r2SCAN+SOC gives electrons in the conduction band of Sr2Mg(BO3)2 (No. 12) a Seebeck coefficient at 900 K (doping 1e+18 per cm³) of -610 μV/K, a Seebeck coefficient at 900 K (doping 1e+19 per cm³) of -413 μV/K, a Seebeck coefficient at 900 K (doping 1e+20 per cm³) of -227 μV/K and a Seebeck coefficient at 900 K (doping 1e+21 per cm³) of -100 μV/K.
HSE06+SOC gives electrons in the conduction band of CuIrSiS4 (No. 74) a Seebeck coefficient at 900 K (doping 1e+18 per cm³) of -567 μV/K, a Seebeck coefficient at 900 K (doping 1e+19 per cm³) of -371 μV/K, a Seebeck coefficient at 900 K (doping 1e+20 per cm³) of -195 μV/K and a Seebeck coefficient at 900 K (doping 1e+21 per cm³) of -109 μV/K.
r2SCAN+SOC predicts that electrons in Ba2PtH6 (Cmce) has a Seebeck coefficient at 900 K (doping 1e+18 per cm³) of -703 μV/K, a Seebeck coefficient at 900 K (doping 1e+19 per cm³) of -505 μV/K, a Seebeck coefficient at 900 K (doping 1e+20 per cm³) of -310 μV/K and a Seebeck coefficient at 900 K (doping 1e+21 per cm³) of -139 μV/K.
HSE06+SOC predicts that holes in Zn2Sn2SbP3 (C2) has a Seebeck coefficient at 900 K (doping 1e+18 per cm³) of 598 μV/K, a Seebeck coefficient at 900 K (doping 1e+19 per cm³) of 408 μV/K, a Seebeck coefficient at 900 K (doping 1e+20 per cm³) of 232 μV/K and a Seebeck coefficient at 900 K (doping 1e+21 per cm³) of 104 μV/K.
r2SCAN+SOC gives holes in BaAg2SiSe2S2 (C2) a Seebeck coefficient at 900 K (doping 1e+18 per cm³) of 532 μV/K, a Seebeck coefficient at 900 K (doping 1e+19 per cm³) of 338 μV/K and a Seebeck coefficient at 900 K (doping 1e+20 per cm³) of 158 μV/K.
HSE06+SOC gives electrons in the conduction band of Ca3Al2As4 (No. 15) a Seebeck coefficient at 900 K (doping 1e+18 per cm³) of -694 μV/K, a Seebeck coefficient at 900 K (doping 1e+19 per cm³) of -497 μV/K, a Seebeck coefficient at 900 K (doping 1e+20 per cm³) of -304 μV/K and a Seebeck coefficient at 900 K (doping 1e+21 per cm³) of -138 μV/K.
r2SCAN+SOC gives electrons in the conduction band of SrPdSi (No. 198) (remark: The undoped crystal's own electrons and holes change the coefficient by 10 μV/K or more up to 10²¹ per cm³ at 300 K, up to 10²¹ at 600 K and up to 10²¹ at 900 K, and the second set's often at heavier doping and lower temperature too. Those values, of which some even have their sign reversed, hang on the overlap, and on giving electrons and holes the same relaxation time. HSE06 gives these bands no gap) a Seebeck coefficient at 900 K (doping 1e+18 per cm³) of 28 μV/K, a Seebeck coefficient at 900 K (doping 1e+19 per cm³) of 28 μV/K, a Seebeck coefficient at 900 K (doping 1e+20 per cm³) of 28 μV/K and a Seebeck coefficient at 900 K (doping 1e+21 per cm³) of 26 μV/K.
HSE06+SOC gives holes in YAgSe2 (P212121) a Seebeck coefficient at 900 K (doping 1e+18 per cm³) of 578 μV/K, a Seebeck coefficient at 900 K (doping 1e+19 per cm³) of 381 μV/K, a Seebeck coefficient at 900 K (doping 1e+20 per cm³) of 200 μV/K and a Seebeck coefficient at 900 K (doping 1e+21 per cm³) of 92 μV/K.
r2SCAN+SOC predicts that hole-type charge carriers in BiS2 (bismuth disulfide) (No. 4) (remark: The undoped crystal's own electrons and holes change the coefficient by 10 μV/K or more up to 10¹⁸ per cm³ at 600 K and up to 10¹⁹ at 900 K, and the second set's often at heavier doping and lower temperature too. Those values, of which some even have their sign reversed, hang on the gap, and on giving electrons and holes the same relaxation time. r2SCAN usually makes a gap too narrow. HSE06 gives these bands a gap of 0.96 eV) has a Seebeck coefficient at 900 K (doping 1e+18 per cm³) of -49 μV/K, a Seebeck coefficient at 900 K (doping 1e+19 per cm³) of 436 μV/K, a Seebeck coefficient at 900 K (doping 1e+20 per cm³) of 342 μV/K and a Seebeck coefficient at 900 K (doping 1e+21 per cm³) of 151 μV/K.
r2SCAN+SOC gives electrons in the conduction band of ZrMo2O8 (zirconium molybdate) (No. 164) a Seebeck coefficient at 900 K (doping 1e+18 per cm³) of -737 μV/K, a Seebeck coefficient at 900 K (doping 1e+19 per cm³) of -539 μV/K, a Seebeck coefficient at 900 K (doping 1e+20 per cm³) of -342 μV/K and a Seebeck coefficient at 900 K (doping 1e+21 per cm³) of -156 μV/K.
HSE06+SOC gives hole-type charge carriers in AgIr(SO4)2 (No. 12) a Seebeck coefficient at 900 K (doping 1e+18 per cm³) of 792 μV/K, a Seebeck coefficient at 900 K (doping 1e+19 per cm³) of 594 μV/K, a Seebeck coefficient at 900 K (doping 1e+20 per cm³) of 395 μV/K and a Seebeck coefficient at 900 K (doping 1e+21 per cm³) of 192 μV/K.
HSE06+SOC gives hole-type charge carriers in SrTaSbO6 (No. 163) (remark: The holes are so heavy that they may hop rather than move in bands, which the calculation assumes) a Seebeck coefficient at 900 K (doping 1e+18 per cm³) of 895 μV/K, a Seebeck coefficient at 900 K (doping 1e+19 per cm³) of 696 μV/K, a Seebeck coefficient at 900 K (doping 1e+20 per cm³) of 498 μV/K and a Seebeck coefficient at 900 K (doping 1e+21 per cm³) of 300 μV/K.
r2SCAN+SOC gives hole-type charge carriers in AgVOF4 (No. 14) (remark: The holes are so heavy that they may hop rather than move in bands, which the calculation assumes) a Seebeck coefficient at 900 K (doping 1e+18 per cm³) of 816 μV/K, a Seebeck coefficient at 900 K (doping 1e+19 per cm³) of 622 μV/K, a Seebeck coefficient at 900 K (doping 1e+20 per cm³) of 423 μV/K and a Seebeck coefficient at 900 K (doping 1e+21 per cm³) of 223 μV/K.